formula, space group, case, method, defect formation energy at mid-gap [eV]
LiCa2C3H, P4/mbm, "C vacancy, site 2d at 0 0.5 0, in the growth that favours it most", r²SCAN with HSE06 band edges, 1.37
BiAsO4 (bismuth orthoarsenate), "P21/c, monoclinic", "N on the O site, site 4e at 0.36 0.6 0.03, in the growth that favours it most", r²SCAN with HSE06 band edges, 2.87